DFT results

[r2SCAN] PtPdSr4 (space group I4_1/amd): N(E_F) including spin-orbit coupling = 0.09 per eV per atom
[r2SCAN] Ru5Nb2TaB2 (space group P4/mbm): reflectance at a wavelength of 450 nm = 57 %, reflectance at a wavelength of 550 nm = 58 %, reflectance at a wavelength of 633 nm = 56 %, reflectance at a wavelength of 650 nm = 56 %
[Boltzmann equation in PET-OMat, on a structure that the potential relaxed and DFT didn't] alpha-CuMoO4 (space group P-1), temperature: 300 (remark: without scattering by spins): average lattice thermal conductivity at 300 K from the Boltzmann transport equation with a machine-learned potential = 1.07 W m-1 K-1, lattice thermal conductivity (LTC) along the highest-LTC direction, MLFF-based BTE, 300 K = 1.46 W m-1 K-1, κ_L along the lowest-κ direction at 300 K (MLIP, BTE) = 0.64 W m-1 K-1, κ_ph anisotropy ratio (max/min, 300 K, MLFF + BTE) = 2.28, isotopically pure mean κ_L at 300 K (MLIP, BTE) = 1.07 W m-1 K-1, aa component of the lattice thermal conductivity tensor at 300 K (phonon Boltzmann equation, ML interatomic potential) = 1.38 W m-1 K-1
[HSE06] L12 MnNi3 (space group Pm-3m), (311) surface, 5.3 Å film: computed energy band gap = 0.00 eV [observed: bulk MnNi3 (ordered fcc, Pm-3m): band gap = 0 eV (metallic, no gap)]
[HSE06] BiNiO2F (space group Cc): computed energy band gap = 3.42 eV
[HSE06] Lu2MgTe4 (space group Fd-3m): computed energy band gap = 1.39 eV
[r2SCAN] HfCrCuS4 (space group P2_1/m): d_NN(Cu–S) = 2.23 angstrom, d_NN(Cr–S) = 2.38 angstrom, d_NN(Hf–S) = 2.52 angstrom
[r²SCAN+U] ScVO3 (space group Ibca), temperature: 300 (remark: without scattering by spins): lattice thermal conductivity along the most conductive direction at 300 K (BTE, r2SCAN+U) = 16.75 W m-1 K-1, average κ_L at 300 K without isotope scattering (r2SCAN+U, phonon BTE) = 16.13 W m-1 K-1, BTE-calculated LTC along the a axis at 300 K using r2SCAN+U = 16.75 W m-1 K-1, b-axis κ_L at 300 K from the phonon BTE with r2SCAN+U = 16.67 W m-1 K-1, κ_L along c at 300 K (r2SCAN+U, phonon BTE) = 14.96 W m-1 K-1
[r²SCAN+rVV10] MoWTe3Se (space group P3m1): energy separation ΔE to the next valence band = 0.10 eV
[HSE06] Au7Pd3 (space group C2/m): electronic DOS in a window of about ±0.4 eV centered on the Fermi energy = 0.255 states/eV per atom
[r2SCAN] Sr3Ni6Sb4As2 (space group Immm): per-atom electron population of the occupied Ni(3d) states = 9.0, centre of gravity of the occupied Ni 3d states with respect to the Fermi energy = -1.90 eV, per-atom electron population of the occupied Sb(5s) states = 1.7, centre of gravity of the occupied Sb 5s states with respect to the Fermi energy = -10.08 eV, per-atom electron population of the occupied Sb(5p) states = 3.9, centre of gravity of the occupied Sb 5p states with respect to the Fermi energy = -3.61 eV
[GLLB-SC] cubic perovskite calcium stannate (space group Pm-3m): computed energy band gap = 4.17 eV [observed: CaSnO3 (orthorhombic perovskite): band gap = 4.4 eV]
[HSE06+SOC] Ir6Sn5B2 (space group P-62m), holes: Seebeck coefficient S at T = 900 K and doping concentration 1e+18 cm⁻³ = 6 uV/K, Seebeck coefficient S at T = 900 K and doping concentration 1e+19 cm⁻³ = 6 uV/K, Seebeck coefficient S at T = 900 K and doping concentration 1e+20 cm⁻³ = 7 uV/K, Seebeck coefficient S at T = 900 K and doping concentration 1e+21 cm⁻³ = 13 uV/K
[r²SCAN+rVV10] NaC6O2Br4 (space group P2_1/c): bulk modulus divided by modulus of rigidity = 1.61, compressional wave velocity = 3.16 km s⁻¹, shear sound velocity = 1.84 km s⁻¹, average sound speed v_avg = 2.04 km s⁻¹, Debye temperature (Θ_D) = 234 K, theoretical minimum κ_L = 0.57 W m-1 K-1
[r²SCAN+rVV10 with HSE06 band edges] Pm-3n V3Sb(100) on P42/mnm SnO2(100) (remark: this method failed a lab check: a barrier's change between two metals on one substrate): n-type SBH = -0.49 eV, p-type SBH = 3.35 eV
[r²SCAN+rVV10] Cu2At3 (space group Imm2): volume = 32.5 Å³ per atom